Calculated properties

crystal  space group  theory  result
monoclinic zirconium oxide  P2_1/c  DFT-LDA  unit-cell volume 136.4 Å³; number of atoms in the cell 12; volume per atom 11.37 Å³
zinc-blende muriate of potash  -  GGA-PBE  unit cell volume 353.5 Å³; number of atoms in the cell 8; volume per atom 44.18 Å³
rhombohedral BiYO3  R3c  r²SCAN  cell volume (hexagonal axes) 477.0 Å³; number of atoms in the cell 30; volume per atom 15.90 Å³
orthorhombic AlReB  Cmcm  r2SCAN+rVV10  cell volume V (12 atoms) 133.1 Å³
tetragonal Al2PBr  P4/mmm  SevenNet-0 (machine-learned potential)  unit cell volume 80.40 Å³; number of atoms in the cell 4; volume per atom 20.10 Å³
rhombohedral NaHNb2O6  R3  AM05  cell volume (hexagonal axes, Z = 3) 359.6 Å³
monoclinic ZrInNaSe3  P2_1/m  r2SCAN0  volume of the conventional unit cell (12 atoms) 313.4 Å³
fresnoite-type V3K2O8  -  HSE  unit cell volume (Z = 2) 426.7 Å³
zinc-blende gallium(III) phosphide  -  PBE+D3(BJ)  unit-cell volume (Z = 4) 162.9 Å³; volume per atom 20.36 Å³
cubic perovskite lead metastannate  Pm-3m  GGA-PBE  cell volume V (5 atoms) 70.11 Å³; volume per atom 14.02 Å³
tetragonal GaBeRu2NdGe  P4mm  GGA-PBE  volume of the unit cell 101.9 Å³; number of atoms in the cell 6
tetragonal AgCsSiCl6  P-42_1m  r2SCAN+rVV10  volume of the unit cell 513.2 Å³; number of formula units Z 2